## GaAlZnSe4 (I-4)
DFT (r2SCAN) results
unit cell volume (Z = 2): 339.0 Å³